Simulation summary

[HSEsol] Au1 In17 S36 Sb6 (Pm, #6): cell volume = 1383 Å³, number of atoms in the cell = 60
[HSE06] Ga2 Ge1 Sn1 Sr3 (Imm2, #44): unit cell volume = 412.5 Å³, number of formula units Z = 2
[PBEsol] Al1 Pt1 Ti1 (P6₃/mmc, #194): volume of the conventional unit cell = 90.08 Å³, number of atoms in the cell = 6
[PET-OMat-S (machine-learned potential)] Al6 Co1 Mo1 W1 (P2, #3): unit-cell volume (9 atoms) = 132.3 Å³